Sn₂BiNaO₆ [P4mm] / SevenNet-0 (machine-learned potential) / volume of the conventional unit cell: 140.0 Å³ / number of atoms in the cell: 10
Cu₂Ni₃Co₃ [Pmn2₁] / PBEsol / volume of the conventional unit cell (16 atoms): 170.0 Å³
NiRu₂W [P4/mmm] / HSE06 / unit-cell volume: 52.45 Å³ / number of formula units Z: 1
AlPb2TaO6 [Amm2] / PBE / unit cell volume (Z = 2): 251.5 Å³
NbRbFr₂Te₄ [I-42m] / r²SCAN+rVV10 / unit-cell volume: 746.4 Å³ / number of atoms in the cell: 16
CuGa5Se8 [F-43m] / SevenNet-l3i5 (machine-learned potential) / cell volume V (56 atoms): 1253 Å³
CoRh₄Mo₃ [Cmm2] / PET-OMat-S (machine-learned potential) / volume of the conventional unit cell: 228.4 Å³ / number of formula units Z: 2
NbZr₃Hf₂N₆ [P-62m] / PBEsol / volume of the unit cell (12 atoms): 137.0 Å³
IrAc₂Br [R-3m] / r2SCAN / unit-cell volume (hexagonal axes): 403.7 Å³ / number of atoms in the cell: 12
Nb6RuAu [Pm-3] / PBEsol / volume of the conventional unit cell: 135.7 Å³ / number of formula units Z: 1 / volume per atom: 16.96 Å³
Ga₂HgRbI₈ [P-3] / r²SCAN+rVV10 / cell volume: 497.3 Å³ / number of formula units Z: 1
LiMn2FeO6 [C2/m] / r²SCAN+U / unit-cell volume (Z = 2): 214.0 Å³
iridium / PBE / unit-cell volume (4 atoms): 57.70 Å³
θ-tantalum(III) nitride [P-6m2] / SCAN / unit-cell volume: 21.36 Å³ / number of atoms in the cell: 2
Ca4N2ClI [P-6m2] / r2SCAN / unit cell volume (8 atoms): 166.8 Å³ / volume per atom: 20.85 Å³
Co2FeSi [Fm-3m] / PBEsol / unit-cell volume (Z = 4): 170.5 Å³